We ran r²SCAN with HSE06 band edges on manganese incorporated on the gallium sublattice in CuAu-ordered Ga₂AsP and found that its ZPL energy for electron capture by the 0 charge state is 1.41 eV, its reorganization energy for electron capture by the q = 0 defect is 0.17 eV, its avg. phonon energy (e⁻ capture at q = 0) is 28 meV and its photoluminescence peak energy for radiative recombination of a conduction-band electron with the defect in charge state 0 is 1.24 eV.
We ran r²SCAN with HSE06 band edges on scandium incorporated on the hafnium sublattice in Li₂HfF₆ (lithium hexafluorohafnate) [No. 162] (remark: further charges may be stable) and found that its ZPL energy for electron capture by the 0 charge state is 6.58 eV, its reorganization energy for electron capture by the q = 0 defect is 2.20 eV, its avg. phonon energy (e⁻ capture at q = 0) is 47 meV, its lower bound on the electron–phonon coupling strength (Huang–Rhys S) for electron capture at defect charge 0 is 46.4, its classical CC-diagram barrier to nonradiative electron trapping by a defect of charge 0 is 2.18 eV and its photoluminescence peak energy for radiative recombination of a conduction-band electron with the defect in charge state 0 is 4.38 eV.
We ran r²SCAN with HSE06 band edges on Si vacancy in pyrochlore Sc2Si2O7 [Fd-3m] (remark: further charges may be stable) and found that its ZPL energy for electron capture by the 0 charge state is 3.23 eV and its classical CC-diagram barrier to nonradiative electron trapping by a defect of charge 0 is 0.00 eV.
When the barium vacancy in BaAl₂(P₂O₇)₂ [No. 2] is calculated with r²SCAN with HSE06 band edges, the ZPL energy for electron capture by the -1 charge state is 5.15 eV, the reorganization energy for electron capture by the q = -1 defect is 1.54 eV, the avg. phonon energy (e⁻ capture at q = -1) is 80 meV, the lower bound on the electron–phonon coupling strength (Huang–Rhys S) for electron capture at defect charge -1 is 19.2, the classical CC-diagram barrier to nonradiative electron trapping by a defect of charge -1 is 2.11 eV and the photoluminescence peak energy for radiative recombination of a conduction-band electron with the defect in charge state -1 is 3.61 eV.
We ran r²SCAN with HSE06 band edges on sulfur incorporated on the arsenic sublattice in icosahedral boron arsenide (B₆As) and found that its ZPL position for hole capture by a center of charge 0 is 1.96 eV, its Franck-Condon shift dFC for capture of a hole by a center of charge 0 is 0.35 eV, its mean phonon energy of the q → q + 1 hole-capture transition with q = 0 is 44 meV, its Huang–Rhys factor S (lower bound, hole capture, q = 0) is 8.0, its classical activation energy for non-radiative capture of a hole by the defect with charge 0 is 1.85 eV and its free-to-bound emission peak (radiative hole capture, initial q = 0) is 1.61 eV.
When ruthenium incorporated on the indium sublattice in c-diindium trioxide (at (0, 0, 0), Wyckoff 8a) is calculated with HSE06, the ZPL energy for electron capture by the +2 charge state is 1.36 eV, the reorganization energy for electron capture by the q = +2 defect is 0.64 eV, the avg. phonon energy (e⁻ capture at q = +2) is 73 meV, the lower bound on the electron–phonon coupling strength (Huang–Rhys S) for electron capture at defect charge +2 is 8.9, the classical CC-diagram barrier to nonradiative electron trapping by a defect of charge +2 is 0.20 eV and the photoluminescence peak energy for radiative recombination of a conduction-band electron with the defect in charge state +2 is 0.72 eV.
We ran r²SCAN with HSE06 band edges on interstitial hydrogen in BaW₂TeO₉ [No. 4] and found that its ZPL position for hole capture by a center of charge 0 is 3.40 eV, its Franck-Condon shift dFC for capture of a hole by a center of charge 0 is 1.33 eV, its mean phonon energy of the q → q + 1 hole-capture transition with q = 0 is 47 meV, its Huang–Rhys factor S (lower bound, hole capture, q = 0) is 28.2, its classical activation energy for non-radiative capture of a hole by the defect with charge 0 is 0.80 eV and its free-to-bound emission peak (radiative hole capture, initial q = 0) is 2.07 eV.
When aluminum incorporated on the titanium sublattice in BaTiF₆ (barium fluorotitanate) [No. 166] is calculated with r²SCAN with HSE06 band edges (remark: further charges may be stable), the ZPL energy for electron capture by the 0 charge state is 3.91 eV, the reorganization energy for electron capture by the q = 0 defect is 2.49 eV, the avg. phonon energy (e⁻ capture at q = 0) is 56 meV, the lower bound on the electron–phonon coupling strength (Huang–Rhys S) for electron capture at defect charge 0 is 44.2, the classical CC-diagram barrier to nonradiative electron trapping by a defect of charge 0 is 0.20 eV and the photoluminescence peak energy for radiative recombination of a conduction-band electron with the defect in charge state 0 is 1.42 eV.
When Al on Mg's site in Li2MgBr4 [Cmmm] is calculated with r²SCAN with HSE06 band edges (remark: further charges may be stable), the ZPL position for hole capture by a center of charge -1 is 4.25 eV, the Franck-Condon shift dFC for capture of a hole by a center of charge -1 is 1.45 eV, the mean phonon energy of the q → q + 1 hole-capture transition with q = -1 is 17 meV, the Huang–Rhys factor S (lower bound, hole capture, q = -1) is 83.3, the classical activation energy for non-radiative capture of a hole by the defect with charge -1 is 1.35 eV and the free-to-bound emission peak (radiative hole capture, initial q = -1) is 2.80 eV.
When arsenic incorporated on the selenium sublattice in cadmoselite (cadmium(II) selenide) is calculated with HSE06, the ZPL energy for electron capture by the 0 charge state is 0.93 eV, the reorganization energy for electron capture by the q = 0 defect is 0.34 eV, the avg. phonon energy (e⁻ capture at q = 0) is 19 meV, the lower bound on the electron–phonon coupling strength (Huang–Rhys S) for electron capture at defect charge 0 is 17.5, the classical CC-diagram barrier to nonradiative electron trapping by a defect of charge 0 is 0.26 eV and the photoluminescence peak energy for radiative recombination of a conduction-band electron with the defect in charge state 0 is 0.59 eV.
When Sm on Ag's site in CsAgO [I4/mmm] is calculated with r²SCAN+rVV10 with HSE06 band edges (remark: further charges may be stable), the ZPL energy for electron capture by the +2 charge state is 1.42 eV, the reorganization energy for electron capture by the q = +2 defect is 0.62 eV, the avg. phonon energy (e⁻ capture at q = +2) is 23 meV, the classical CC-diagram barrier to nonradiative electron trapping by a defect of charge +2 is 0.26 eV, the photoluminescence peak energy for radiative recombination of a conduction-band electron with the defect in charge state +2 is 0.80 eV and the full width at half maximum of the emission band at 300 K for electron capture at charge +2 is 0.44 eV.
When the sulfur vacancy in La₃ONS₂ [No. 12] (on the 4i (0.37, 0, 0.52) site) is calculated with r²SCAN with HSE06 band edges (remark: further charges may be stable), the ZPL position for hole capture by a center of charge +1 is 1.73 eV, the Franck-Condon shift dFC for capture of a hole by a center of charge +1 is 0.53 eV, the mean phonon energy of the q → q + 1 hole-capture transition with q = +1 is 30 meV, the Huang–Rhys factor S (lower bound, hole capture, q = +1) is 17.8, the classical activation energy for non-radiative capture of a hole by the defect with charge +1 is 0.68 eV and the free-to-bound emission peak (radiative hole capture, initial q = +1) is 1.20 eV.